Task: estimate the HSE06 result for L21 Co<sub>2</sub>FeAl.
Answer: net moment 5.00 μB per formula unit

Q: What does r2SCAN give for Ba<sub>6</sub>Si (space group P2<sub>1</sub>/m, No. 11)?
A: The net moment is 0.00 μB/formula unit.

Q: What does PBEsol give for Ti<sub>5</sub>AgSb<sub>3</sub> (space group P6<sub>3</sub>/mcm, No. 193)?
A: The total magnetic moment is 0.00 μB/formula unit.

Q: What does HSE06 give for RhTaO<sub>4</sub> (space group I4<sub>1</sub>md, No. 109)?
A: The magnetic moment is 0.00 μB/formula unit.

Task: estimate the r2SCAN result for Y<sub>2</sub>RhAs<sub>2</sub> (space group P6<sub>3</sub>/mmc, No. 194).
Answer: total magnetic moment 0.00 μB/formula unit

Task: estimate the r2SCAN result for Na<sub>3</sub>AsSe<sub>3</sub> (space group P2<sub>1</sub>3, No. 198).
Answer: magnetic moment 0.00 μB/formula unit

Task: estimate the vdW-DF-cx result for rock-salt PbTe (space group Fm-3m).
Answer: total magnetic moment 0.00 μB per formula unit

Task: estimate the r2SCAN0 result for Li<sub>2</sub>BeCl<sub>4</sub> (space group P-42c, No. 112).
Answer: magnetic moment 0.00 μB per formula unit

Task: estimate the r2SCAN+D4 result for LiTi<sub>2</sub>N<sub>3</sub> (space group P-3m1, No. 164).
Answer: total magnetic moment 0.00 μB/formula unit

Task: estimate the r2SCAN result for In<sub>2</sub>TeSe<sub>4</sub> (space group I4/m, No. 87).
Answer: magnetic moment 0.00 μB per formula unit

Q: What does r2SCAN+D3(BJ) give for VMo<sub>3</sub>S<sub>7</sub>Se (space group P3m1, No. 156) (remark: another spin order may be lower)?
A: The magnetic moment per formula unit is 0.96 μB.

Q: What does r2SCAN+rVV10 give for Pb<sub>4</sub>S<sub>3</sub>Br<sub>2</sub> (space group Cmcm, No. 63)?
A: The total spin moment is 0.00 μB per formula unit.

Task: estimate the HSE06 result for perovskite calcium manganite (space group Pnma, No. 62).
Answer: magnetic moment per formula unit 0.00 μB

Task: estimate the r2SCAN result for CuCd<sub>2</sub>Zn<sub>4</sub>AlS<sub>8</sub> (space group P-42m, No. 111).
Answer: magnetic moment 0.00 μB/formula unit

Task: estimate the GAM result for Mn<sub>3</sub>FePt<sub>4</sub> (space group P2/m, No. 10) (remark: another spin order may be lower).
Answer: total magnetic moment per formula unit 16.78 μB

Q: What does PBE give for FeAlO3 (space group R32) (remark: not the ground state)?
A: The total magnetic moment is 4.69 μB per formula unit.

Q: What does PBEsol+SOC give for Fe<sub>3</sub>Al<sub>2</sub>Si (space group P-3m1, No. 164) (remark: other calculations of this phase find no net moment)?
A: The total spin moment is 0.92 μB/formula unit.

Task: estimate the r2SCAN result for NdYTe<sub>3</sub> (space group Cmcm, No. 63) (remark: 4f moments left out).
Answer: magnetic moment 0.00 μB per formula unit

Task: estimate the r2SCAN result for Fe<sub>2</sub>RhPt<sub>2</sub>Al (space group P2/m, No. 10) (remark: the magnetic order is undecided).
Answer: net moment 7.65 μB/formula unit

Task: estimate the r2SCAN+rVV10 result for Hg2Zn2TeSe3 (space group C2).
Answer: net magnetic moment per formula unit 0.00 μB

Task: estimate the HSE06 result for hexagonal MnPtGa.
Answer: net magnetic moment per formula unit 4.17 μB

Task: estimate the PBE+U result for KAg<sub>3</sub>Mn<sub>4</sub>F<sub>12</sub> (space group Amm2, No. 38).
Answer: magnetic moment 0.00 μB per formula unit

Q: What does r2SCAN give for CrAu6Ga (space group Fmmm)?
A: The magnetic moment is 0.00 μB per formula unit.

Q: What does r2SCAN+U give for Fe3B7O13I (space group R3c)?
A: The magnetic moment is 0.00 μB per formula unit.